At the DFT (r2SCAN) level, CsBiOF₂ (space group C2/m) shows a unit-cell volume of 417.6 Å³ and a number of formula units Z of 4.